DFT results

r2SCAN+rVV10 predicts that a film of Fe(110) on SrO-terminated cubic perovskite-structured SrTiO₃(001) (remark: this method failed a lab check: a work of adhesion's change between two substrates) has an interfacial cleavage energy of 1.13 J/m^2, a work of adhesion (limited to the metal's work of cohesion) of 1.13 J/m^2 and an equilibrium contact angle of 127 °.
r2SCAN+rVV10 predicts that tetragonal WSi₂(001) on a ferroelectric orthorhombic HfO₂(100) substrate (remark: this method failed a lab check: work of separation) has a work of separation (WoS) of 1.83 J/m^2.
r2SCAN+rVV10 predicts that L12 Ni₃Si(110) on a cubic ZnGa₂O₄(110) substrate (remark: this method failed a lab check: work of separation) has a work of separation (WoS) of 1.93 J/m^2.
r2SCAN+rVV10 predicts that a film of Ag(111) on Ta-terminated ε-Fe2N-structured Ta₂N(0001) has an interfacial cleavage energy of 3.24 J/m^2, a work of adhesion (limited to the metal's work of cohesion) of 2.48 J/m^2, an equilibrium contact angle of 0 ° and a metal–substrate distance of 2.39 Å.
r2SCAN+rVV10 predicts that tetragonal ZnF₂(100) on a rhombohedral AlF₃(01-12) substrate, coincidence cell 2 has a work of separation (WoS) of 1.21 J/m^2, a shortest nearest-neighbor distance across the interface of 1.82 Å and an interface dipole of -1.77 eV.
r2SCAN+rVV10 gives orthorhombic GeS(100) on a loellingite FeAs₂(010) substrate a work of separation (WoS) of 0.433 J/m^2, a shortest nearest-neighbor distance across the interface of 2.88 Å and an interface dipole of -0.329 eV.
r2SCAN+rVV10 predicts that hexagonal NiAs(10-10) on a corundum-type Mg₄Nb₂O₉(0001) substrate (remark: this method failed a lab check: work of separation) has a work of separation (WoS) of 0.44 J/m^2.
r2SCAN+rVV10 gives Pm-3m ZrRh3(100) on I4/m Hf5Te4(110) a work of separation (WoS) of 2.75 J/m^2, a shortest nearest-neighbor distance across the interface of 2.44 Å and a work function difference (ZrRh₃ minus Hf₅Te₄) of 1.33 eV.
r2SCAN+rVV10 gives hexagonal Ti(10-11) on a tetragonal CdSiAs₂(110) substrate (remark: this method failed a lab check: work of separation) a work of separation (WoS) of 3.16 J/m^2.
r2SCAN+rVV10 gives WC-type MoP(0001) on a hexagonal Tc(0001) substrate, coincidence cell 2 a work of separation (WoS) of 5.33 J/m^2, a shortest nearest-neighbor distance across the interface of 2.51 Å and a work function difference (MoP minus Tc) of -0.511 eV.
r2SCAN+rVV10 predicts that cubic BeSe(110) on a cubic LuNiSb(110) substrate has a work of separation (WoS) of 0.710 J/m^2, a shortest nearest-neighbor distance across the interface of 2.36 Å and an interface dipole of 0.824 eV.
r2SCAN+rVV10 gives monoclinic TaAs₂(20-1) on a cubic MgAg(110) substrate a work of separation (WoS) of 1.90 J/m^2, a shortest nearest-neighbor distance across the interface of 2.56 Å and a work function difference (TaAs₂ minus MgAg) of 1.07 eV.
r2SCAN+rVV10 gives rhombohedral AlF₃(10-14) on a tetragonal CaO₂(001) substrate a work of separation (WoS) of 0.586 J/m^2, a shortest nearest-neighbor distance across the interface of 1.86 Å and an interface dipole of 1.45 eV.
r2SCAN+rVV10 predicts that hexagonal Ti(0001) on a rhombohedral MgPSe₃(0001) substrate (remark: this method failed a lab check: work of separation) has a work of separation (WoS) of 3.25 J/m^2.
r2SCAN+rVV10 gives α-Al(100) on a tetragonal TiAlN₂(001) [rock salt (100)] substrate a work of separation (WoS) of 1.81 J/m^2, a shortest nearest-neighbor distance across the interface of 2.20 Å and a work function difference (Al minus TiAlN₂) of 2.67 eV.
r2SCAN+rVV10 predicts that fcc Cu(111) on a CsCl-type SmRh(111) substrate has a work of separation (WoS) of 3.27 J/m^2, a shortest nearest-neighbor distance across the interface of 2.53 Å and a work function difference (Cu minus SmRh) of 1.27 eV.